Computed values

formula  space group  theory  cell volume [Å³]  number of formula units Z  volume per atom [Å³]
Ra(PF6)2  C2  r2SCAN+rVV10  405.6  2  13.52